{"compound": "intermetallic LiZrPtIn", "space_group": "#216", "method": "DFT-r2SCAN", "cell volume [Å³]": 275.7, "number of atoms in the cell": 16}
{"compound": "intermetallic AuCuSn2", "space_group": "#162", "method": "MACE-MPA-0 (machine-learned potential)", "cell volume (Z = 3) [Å³]": 260.3}
{"compound": "intermetallic La3Ru2Ga3", "space_group": "#12", "method": "r2SCAN+D3(BJ)", "cell volume (Z = 2) [Å³]": 368.1}
{"compound": "Al4La", "space_group": "I4/mmm", "method": "vdW-DF-C09", "cell volume (10 atoms) [Å³]": 210.9, "volume per atom [Å³]": 21.09}